* NiSnP (space group F4̄3m, #216): HSEsol electronic DOS in a window of about ±0.2 eV centered on the Fermi energy 0.461 states/eV per atom, avg. Fermi velocity vF 7.070 10⁵ m/s
* beta-Si₃N₄, substitutional Ge impurity at the Si site complexed with a substitutional P impurity at the Si site (GeSi–PSi): HSE06 hybrid DFT (remark: Ge_Si–P_Si(-5) has rearranged away from the named sites; some electrons of Ge_Si–P_Si(-5) may be the host's own; Ge_Si–P_Si(-5) may not be converged; some electrons of P_Si(-3) may be the host's own) association energy for (Ge_Si-P_Si) (q = -5) from Ge_Si (q = -2) + P_Si (q = -3) (positive if bound) -1.57 eV
* NASICON-type MgTi₄(PO₄)₆, at 600 K: r2SCAN meta-GGA lattice thermal conductivity along the a axis 2.0 W m-1 K-1, lattice thermal conductivity along the b axis 2.0 W m-1 K-1, lattice thermal conductivity κl in the c direction 1.6 W m-1 K-1
* Cs₂ZrTe₃O₁₂ (space group R3̄m, #166): r2SCAN shifted to the HSE06 gap no(589 nm) 1.89, nc(589 nm) 1.94
* CaOs₃PtSb₁₂ (space group R3̄, #148): HSE06 hybrid DFT computed direct gap Eg^dir 0.64 eV
* YNiGe (space group Imm2, #44): r2SCAN meta-GGA Drude plasma frequency 2.84 eV, r.m.s. Fermi speed 3.64 ×10⁵ m/s, ρ·λ 24.6 ×10⁻¹⁶ Ω m², minimum plasma frequency 1.87 eV, largest principal value of ωp 3.77 eV, resistivity scaling figure of merit ρλ for the best axis 13.3 ×10⁻¹⁶ Ω m²
* Ba₂Sr₂Ga₃ (space group C2/m, #12): r2SCAN meta-GGA number of electrons in occupied 5p states per Ba atom 6.0, occupied Ba 5p band centre relative to EF -14.04 eV, number of electrons in occupied 4s states per Ga atom 1.6, occupied Ga 4s band centre relative to EF -5.61 eV, number of electrons in occupied 4p states per Ga atom 2.8, occupied Ga 4p band centre relative to EF -1.07 eV
* CsGdP4O12 (space group P21/c): r2SCAN meta-GGA depth of the other spin channel's band edge below the valence band maximum 0.03 eV, opposite-spin conduction band edge above the CBM 1.08 eV